Simulation summary

Within r2SCAN+rVV10, InCsGeTe4 (#3) is found to have a volume of 41.6 Å³ per atom. Sr3Si5 (#189) was studied in PBE, where its density equals 3.28 g/cm³, its energy above competing phases equals 13 meV/atom, its cohesive energy equals 3.83 eV/atom and its states at Fermi level equals 0.409 per eV per atom.